When ZrSnS4 (P-4m2, no. 115) is calculated with PET-MAD-S 1.6+D3(BJ) (machine-learned potential), the cell volume (24 atoms) is 560.2 Å³.

When Sr2InRuO6 (C2/m) is calculated with r2SCAN, the unit cell volume (20 atoms) is 260.8 Å³.

We ran r²SCAN+D3(BJ)-ATM on Lu2TiO5 (Cmcm, no. 63) and found that its unit cell volume (Z = 4) is 441.2 Å³.

When Y3TaN4 (Cmmm, no. 65) is calculated with PET-OMAD-S (machine-learned potential), the conventional cell volume (16 atoms) is 206.9 Å³.

When GaBiSe (P21/m, no. 11) is calculated with rVV10, the unit cell volume (6 atoms) is 183.3 Å³ and the volume per atom is 30.56 Å³.

We ran r²SCAN+D4 on T′-neodymium copper oxide (I4/mmm, no. 139) and found that its cell volume V is 190.0 Å³, its number of atoms in the cell is 14 and its volume per atom is 13.57 Å³.

We ran r²SCAN+U on Fe6O7F (Cm, no. 8) and found that its unit cell volume is 309.7 Å³, its number of formula units Z is 2 and its volume per atom is 11.06 Å³.

When wolframite-type NiMoO4 (P2/c) is calculated with r²SCAN+U, the unit-cell volume is 127.6 Å³ and the number of formula units Z is 2.

When tin monotelluride (Pnma, no. 62) is calculated with r²SCAN+rVV10, the unit cell volume (8 atoms) is 257.7 Å³.

When Ca3SnI8 (P3m1, no. 156) is calculated with rev-vdW-DF2, the volume of the unit cell is 483.1 Å³ and the number of formula units Z is 1.

We ran r2SCAN on Mn4Fe2GaGe (Amm2, no. 38) and found that its unit cell volume (Z = 2) is 207.8 Å³.

We ran PBEsol on K2ZrTaC6 (Fm-3m, no. 225) and found that its cell volume V (Z = 4) is 647.3 Å³.